RhLaTeO6 [P-31c, no. 163], electrons as charge carriers by r²SCAN with spin–orbit coupling => absolute Seebeck coefficient S(T = 900 K) at doping level N = 1e+18 cm⁻³ -820 μV/K, absolute Seebeck coefficient S(T = 900 K) at doping level N = 1e+19 cm⁻³ -622 μV/K, absolute Seebeck coefficient S(T = 900 K) at doping level N = 1e+20 cm⁻³ -423 μV/K, absolute Seebeck coefficient S(T = 900 K) at doping level N = 1e+21 cm⁻³ -223 μV/K
AlB2-type MgB2 [P6/mmm], holes by r²SCAN with spin–orbit coupling (remark: The undoped crystal's own electrons and holes change the coefficient by 10 μV/K or more up to 10²¹ per cm³ at 300 K, up to 10²¹ at 600 K and up to 10²¹ at 900 K, and the second set's often at heavier doping and lower temperature too. Those values hang on the overlap, and on giving electrons and holes the same relaxation time. r2SCAN can close a real gap. HSE06 gives these bands no gap) => absolute Seebeck coefficient S(T = 900 K) at doping level N = 1e+18 cm⁻³ 8 μV/K, absolute Seebeck coefficient S(T = 900 K) at doping level N = 1e+19 cm⁻³ 8 μV/K, absolute Seebeck coefficient S(T = 900 K) at doping level N = 1e+20 cm⁻³ 8 μV/K, absolute Seebeck coefficient S(T = 900 K) at doping level N = 1e+21 cm⁻³ 8 μV/K
w-BN [P63mc], electrons by r²SCAN with spin–orbit coupling => absolute Seebeck coefficient S(T = 900 K) at doping level N = 1e+18 cm⁻³ -584 μV/K, absolute Seebeck coefficient S(T = 900 K) at doping level N = 1e+19 cm⁻³ -386 μV/K, absolute Seebeck coefficient S(T = 900 K) at doping level N = 1e+20 cm⁻³ -197 μV/K
scheelite WCaO4, electrons as charge carriers by HSE06 with spin–orbit coupling => absolute Seebeck coefficient S(T = 900 K) at doping level N = 1e+18 cm⁻³ -810 μV/K, absolute Seebeck coefficient S(T = 900 K) at doping level N = 1e+19 cm⁻³ -612 μV/K, absolute Seebeck coefficient S(T = 900 K) at doping level N = 1e+20 cm⁻³ -414 μV/K, absolute Seebeck coefficient S(T = 900 K) at doping level N = 1e+21 cm⁻³ -220 μV/K
CsNa2Be6B5O15 [C2, no. 5], electrons as charge carriers by HSE06 with spin–orbit coupling => absolute Seebeck coefficient S(T = 900 K) at doping level N = 1e+18 cm⁻³ -561 μV/K, absolute Seebeck coefficient S(T = 900 K) at doping level N = 1e+19 cm⁻³ -364 μV/K, absolute Seebeck coefficient S(T = 900 K) at doping level N = 1e+20 cm⁻³ -176 μV/K
Pd2BaP2 [P4/mmm, no. 123], mobile holes (h⁺) by r²SCAN with spin–orbit coupling (remark: The undoped crystal's own electrons and holes change the coefficient by 10 μV/K or more up to 10²¹ per cm³ at 300 K, up to 10²¹ at 600 K and up to 10²¹ at 900 K, and the second set's often at heavier doping and lower temperature too. Those values, of which some even have their sign reversed, hang on the overlap, and on giving electrons and holes the same relaxation time. r2SCAN can close a real gap) => absolute Seebeck coefficient S(T = 900 K) at doping level N = 1e+18 cm⁻³ -7 μV/K, absolute Seebeck coefficient S(T = 900 K) at doping level N = 1e+19 cm⁻³ -7 μV/K, absolute Seebeck coefficient S(T = 900 K) at doping level N = 1e+20 cm⁻³ -7 μV/K, absolute Seebeck coefficient S(T = 900 K) at doping level N = 1e+21 cm⁻³ -12 μV/K
SnBa [Cmcm, no. 63], mobile holes (h⁺) by r²SCAN with spin–orbit coupling (remark: The undoped crystal's own electrons and holes change the coefficient by 10 μV/K or more up to 10²⁰ per cm³ at 300 K, up to 10²⁰ at 600 K and up to 10²¹ at 900 K, and the second set's often at heavier doping and lower temperature too. Those values, of which some even have their sign reversed, hang on the overlap, and on giving electrons and holes the same relaxation time. r2SCAN can close a real gap. HSE06 gives these bands no gap) => absolute Seebeck coefficient S(T = 900 K) at doping level N = 1e+18 cm⁻³ -16 μV/K, absolute Seebeck coefficient S(T = 900 K) at doping level N = 1e+19 cm⁻³ -15 μV/K, absolute Seebeck coefficient S(T = 900 K) at doping level N = 1e+20 cm⁻³ -12 μV/K, absolute Seebeck coefficient S(T = 900 K) at doping level N = 1e+21 cm⁻³ 8 μV/K
In2MgTe2Se2 [C2, no. 5], electrons as charge carriers by r²SCAN with spin–orbit coupling => absolute Seebeck coefficient S(T = 900 K) at doping level N = 1e+18 cm⁻³ -458 μV/K, absolute Seebeck coefficient S(T = 900 K) at doping level N = 1e+19 cm⁻³ -270 μV/K, absolute Seebeck coefficient S(T = 900 K) at doping level N = 1e+20 cm⁻³ -143 μV/K
Ti3TeO8 [P1, no. 1], electrons as charge carriers by HSE06 with spin–orbit coupling => absolute Seebeck coefficient S(T = 900 K) at doping level N = 1e+18 cm⁻³ -821 μV/K, absolute Seebeck coefficient S(T = 900 K) at doping level N = 1e+19 cm⁻³ -622 μV/K, absolute Seebeck coefficient S(T = 900 K) at doping level N = 1e+20 cm⁻³ -424 μV/K, absolute Seebeck coefficient S(T = 900 K) at doping level N = 1e+21 cm⁻³ -226 μV/K
PtPd2MgO6 [Cmmm, no. 65], electrons as charge carriers by r²SCAN with spin–orbit coupling (remark: The undoped crystal's own electrons and holes change the coefficient by 10 μV/K or more up to 10²⁰ per cm³ at 300 K, up to 10²¹ at 600 K and up to 10²¹ at 900 K, and the second set's often at heavier doping and lower temperature too. Those values, of which some even have their sign reversed, hang on the gap, and on giving electrons and holes the same relaxation time. r2SCAN usually makes a gap too narrow. HSE06 gives these bands a gap of 0.32 eV) => absolute Seebeck coefficient S(T = 900 K) at doping level N = 1e+18 cm⁻³ 82 μV/K, absolute Seebeck coefficient S(T = 900 K) at doping level N = 1e+19 cm⁻³ 81 μV/K, absolute Seebeck coefficient S(T = 900 K) at doping level N = 1e+20 cm⁻³ 73 μV/K, absolute Seebeck coefficient S(T = 900 K) at doping level N = 1e+21 cm⁻³ -34 μV/K
pentahydroborite (CaB2O(OH)6·2H2O), mobile holes (h⁺) by HSE06 with spin–orbit coupling (remark: The holes are so heavy that they may hop rather than move in bands, which the calculation assumes) => absolute Seebeck coefficient S(T = 900 K) at doping level N = 1e+18 cm⁻³ 826 μV/K, absolute Seebeck coefficient S(T = 900 K) at doping level N = 1e+19 cm⁻³ 628 μV/K, absolute Seebeck coefficient S(T = 900 K) at doping level N = 1e+20 cm⁻³ 430 μV/K, absolute Seebeck coefficient S(T = 900 K) at doping level N = 1e+21 cm⁻³ 233 μV/K
Zn2GeO4 [R-3], electrons by HSE06 with spin–orbit coupling => absolute Seebeck coefficient S(T = 900 K) at doping level N = 1e+18 cm⁻³ -494 μV/K, absolute Seebeck coefficient S(T = 900 K) at doping level N = 1e+19 cm⁻³ -298 μV/K, absolute Seebeck coefficient S(T = 900 K) at doping level N = 1e+20 cm⁻³ -125 μV/K
AgPt2S4 [P2/m], holes by HSE06 with spin–orbit coupling => absolute Seebeck coefficient S(T = 900 K) at doping level N = 1e+18 cm⁻³ 608 μV/K, absolute Seebeck coefficient S(T = 900 K) at doping level N = 1e+19 cm⁻³ 450 μV/K, absolute Seebeck coefficient S(T = 900 K) at doping level N = 1e+20 cm⁻³ 260 μV/K, absolute Seebeck coefficient S(T = 900 K) at doping level N = 1e+21 cm⁻³ 112 μV/K
BaZnAs2O7 [P21/c], holes by HSE06 with spin–orbit coupling (remark: The holes are so heavy that they may hop rather than move in bands, which the calculation assumes) => absolute Seebeck coefficient S(T = 900 K) at doping level N = 1e+18 cm⁻³ 842 μV/K, absolute Seebeck coefficient S(T = 900 K) at doping level N = 1e+19 cm⁻³ 644 μV/K, absolute Seebeck coefficient S(T = 900 K) at doping level N = 1e+20 cm⁻³ 446 μV/K, absolute Seebeck coefficient S(T = 900 K) at doping level N = 1e+21 cm⁻³ 247 μV/K
Cu2BaO4 [I4_1/a, no. 88], mobile holes (h⁺) by r²SCAN with spin–orbit coupling (remark: The undoped crystal's own electrons and holes change the coefficient by 10 μV/K or more up to 10¹⁸ per cm³ at 600 K and up to 10²⁰ at 900 K, and the second set's often at heavier doping and lower temperature too. Those values hang on the gap, and on giving electrons and holes the same relaxation time. r2SCAN usually makes a gap too narrow. HSE06 gives these bands a gap of 2.22 eV; The holes are so heavy that they may hop rather than move in bands, which the calculation assumes) => absolute Seebeck coefficient S(T = 900 K) at doping level N = 1e+18 cm⁻³ 132 μV/K, absolute Seebeck coefficient S(T = 900 K) at doping level N = 1e+19 cm⁻³ 332 μV/K, absolute Seebeck coefficient S(T = 900 K) at doping level N = 1e+20 cm⁻³ 510 μV/K, absolute Seebeck coefficient S(T = 900 K) at doping level N = 1e+21 cm⁻³ 326 μV/K
cubic Y2O3, electrons as charge carriers by r²SCAN with spin–orbit coupling => absolute Seebeck coefficient S(T = 900 K) at doping level N = 1e+18 cm⁻³ -568 μV/K, absolute Seebeck coefficient S(T = 900 K) at doping level N = 1e+19 cm⁻³ -371 μV/K, absolute Seebeck coefficient S(T = 900 K) at doping level N = 1e+20 cm⁻³ -186 μV/K, absolute Seebeck coefficient S(T = 900 K) at doping level N = 1e+21 cm⁻³ -61 μV/K